DFT results

Formula  Symmetry  Theory  Result
Y2InS  #166  r2SCAN+rVV10  V/N 25 A^3/atom
W3Mo3B4  #38  r2SCAN  DOS at E_F with SOC 0.44 per eV per atom
Ce2SiBr2  #166  r2SCAN+rVV10  minimum Ce–Si interatomic distance 3.01 Å; minimum Ce–Br interatomic distance 3.06 Å
PtCuAl3  #11  r2SCAN  lightness (L*) 78; a* coordinate in CIELAB color space 2; CIELAB b* (+ yellow, − blue) -1; CIELAB chroma 2